Calculated properties

Hf5Mg (P4/mmm, No. 123)
functional: TM
unit cell volume: 131.2 Å³
number of formula units Z: 1

WSiC2 (P-4m2, No. 115)
functional: GGA-PBEsol
volume of the conventional unit cell: 92.64 Å³
number of atoms in the cell: 8

hcp cadmium
functional: rSCAN
remark: doubtful: the k-mesh, or the interpolation on it, may be too coarse
unit cell volume (2 atoms): 43.34 Å³
volume per atom: 21.67 Å³

hafnium (Hf) (Amm2, No. 38)
functional: r²SCAN
volume of the unit cell: 1541 Å³
number of atoms in the cell: 68

Sc6Fe2In (Immm, No. 71)
functional: r²SCAN
volume of the conventional unit cell: 756.7 Å³
number of atoms in the cell: 36
volume per atom: 21.02 Å³

Rh2NiPtGe2 (P-4m2, No. 115)
functional: GGA-PBEsol
cell volume (6 atoms): 89.84 Å³

Zn2TeS (I-42d, No. 122)
functional: r²SCAN
volume of the unit cell: 379.2 Å³
number of formula units Z: 4

Zn3InAlSe6 (R3, No. 146)
functional: r2SCAN+rVV10
volume of the unit cell (hexagonal axes, 33 atoms): 802.6 Å³
volume per atom: 24.32 Å³

Ba2CdP2 (Cmc21)
functional: r2SCAN+rVV10
volume of the unit cell (20 atoms): 605.0 Å³

CaYIrRh3 (R3m, No. 160)
functional: HSE
unit cell volume (hexagonal axes): 314.3 Å³
number of formula units Z: 3

SnGe2SeTe2 (P-3m1, No. 164)
functional: GGA-PBEsol
unit cell volume: 154.5 Å³
number of formula units Z: 1
volume per atom: 25.74 Å³

Cd3NiAu2 (P4/mmm, No. 123)
functional: r²SCAN
volume of the conventional unit cell (6 atoms): 104.8 Å³

Be2ZnPo3 (Fdd2, No. 43)
functional: r²SCAN
unit-cell volume (96 atoms): 2616 Å³

InGaN2 (P3m1, No. 156)
functional: MS2
unit-cell volume (4 atoms): 54.50 Å³

CsRb2Br3 (P-3m1, No. 164)
functional: r2SCAN+rVV10
conventional cell volume: 253.9 Å³
number of atoms in the cell: 6

AgAl (I41/amd)
functional: r²SCAN
volume of the unit cell (8 atoms): 131.7 Å³